Crystal; Symmetry; Theory; Remark; Result
B2Co2GdNi; No. 65; r2SCAN meta-GGA; -; "cell volume V 131.4 Å³; number of atoms in the cell 12"
Ag2AuPd2Sn; No. 1; rev-vdW-DF2; -; cell volume V (Z = 1) 102.3 Å³
CsCl-type RhY; -; vdW-DF3-opt2; -; "unit cell volume 39.42 Å³; number of atoms in the cell 2; volume per atom 19.71 Å³"
As2CaCu2Mg; No. 166; r2SCAN meta-GGA; -; volume of the conventional unit cell (hexagonal axes, Z = 6) 676.1 Å³
BiSbSc4Te2; No. 10; r2SCAN+rVV10; -; conventional cell volume (Z = 1) 204.9 Å³
O11PbTe5; No. 15; r2SCAN meta-GGA; -; volume of the conventional unit cell (Z = 8) 2198 Å³
BaPtZn; No. 194; r2SCAN meta-GGA; -; "unit cell volume 156.4 Å³; number of formula units Z 2"
Al4InN12Sc6Y; No. 8; DFT (PBEsol); -; "unit-cell volume 636.8 Å³; number of atoms in the cell 48"
HfTiN2; P-3m1; LAK; -; "volume of the unit cell 86.66 Å³; number of formula units Z 2; volume per atom 10.83 Å³"
In2N4ScY; No. 11; r2SCAN meta-GGA; -; "cell volume V 205.1 Å³; number of atoms in the cell 16; volume per atom 12.82 Å³"
AgIn2; No. 164; DFT (PBE); -; "cell volume 70.17 Å³; number of atoms in the cell 3"
C4N4S4SrZn; No. 5; r2SCAN meta-GGA; -; "volume of the conventional unit cell 597.5 Å³; number of atoms in the cell 28"
Y5CoAg4; P4/mmm; PET-OMat-S (machine-learned potential); -; "unit cell volume 230.5 Å³; number of formula units Z 1"
AlN2Sc; No. 25; DFT (PBEsol); -; "volume of the conventional unit cell 117.8 Å³; number of formula units Z 3"
AlNi4Zn3; No. 139; HSE06 hybrid DFT; -; "unit cell volume (Z = 2) 188.7 Å³; volume per atom 11.80 Å³"
GdCoBC; Cc; r2SCAN meta-GGA; doubtful; "cell volume 207.9 Å³; number of atoms in the cell 16"
MgSSe2Zn2; No. 119; HSE06 hybrid DFT; -; "cell volume 276.5 Å³; number of formula units Z 2"
cubic AsB; No. 216; DFT-LDA; -; "unit cell volume 106.3 Å³; number of atoms in the cell 8"
In4Al4P6SbAs; Cm; DFT (PBEsol); -; "cell volume V 771.5 Å³; number of atoms in the cell 32; volume per atom 24.11 Å³"
PbSrRu2O6; Imm2; DFT (PBE); -; "volume of the conventional unit cell 251.2 Å³; number of atoms in the cell 20; volume per atom 12.56 Å³"
AlInN2; No. 166; r2SCAN meta-GGA; -; "volume of the unit cell (hexagonal axes, 12 atoms) 125.3 Å³; volume per atom 10.44 Å³"
Ge2Pt3SiTi3; No. 156; r2SCAN meta-GGA; -; "cell volume 155.6 Å³; number of formula units Z 1"
Mg2S6ScW; No. 146; DFT (PBEsol); -; unit cell volume (hexagonal axes, Z = 3) 580.6 Å³
BeHgP4Si2; No. 82; PET-MAD-S 1.6 (machine-learned potential); -; unit-cell volume (Z = 2) 301.7 Å³
Ca2CuNPt; No. 123; optB88-vdW; -; "volume of the conventional unit cell 88.98 Å³; number of atoms in the cell 5"
MgO4Zn3; No. 156; PET-OMAD-S (machine-learned potential); -; "unit-cell volume (8 atoms) 94.69 Å³; volume per atom 11.84 Å³"
HfO6Sr2Zr; No. 123; DFT (PBEsol); -; "volume of the unit cell 139.3 Å³; number of atoms in the cell 10"
B6Co21Pt2; No. 225; rSCAN; doubtful; "volume of the conventional unit cell 1145 Å³; number of atoms in the cell 116; volume per atom 9.873 Å³"
SiGe3O8; C2; r2SCAN meta-GGA; -; unit cell volume (24 atoms) 348.7 Å³
Rh2Te; No. 139; r2SCAN meta-GGA; -; "conventional cell volume 110.8 Å³; number of formula units Z 2"
AuTa2; No. 2; EAM (force field); doubtful: it relaxed to a cell whose proportions differ from the given one's by over 8%; "unit cell volume 110.4 Å³; number of atoms in the cell 6; volume per atom 18.40 Å³"
Rb3Cs3Cd6AsP5; P31m; PET-OMat-S (machine-learned potential); -; "unit-cell volume (Z = 1) 592.9 Å³; volume per atom 32.94 Å³"